First-principles data

monoclinic tantalum niobium nitride TaNb<sub>5</sub>N<sub>6</sub> (space group C2/m, #12) / DFT (PBE) / unit cell volume: 261.6 Å³ / number of formula units Z: 2
tetragonal Ni-In compound NiIn<sub>2</sub> (space group I4/mmm, #139) / DFT (PBEsol) / cell volume (Z = 2): 109.7 Å³ / volume per atom: 18.29 Å³
hexagonal Na-Pt compound Na<sub>3</sub>Pt (space group P6<sub>3</sub>/mcm, #193) / DFT (PBE) / unit cell volume: 247.0 Å³ / number of atoms in the cell: 8 / volume per atom: 30.87 Å³
trigonal tungsten molybdenum aluminum nitride WMo<sub>2</sub>AlN<sub>4</sub> (space group P3m1, #156) / DFT (r2SCAN) / unit cell volume (8 atoms): 91.22 Å³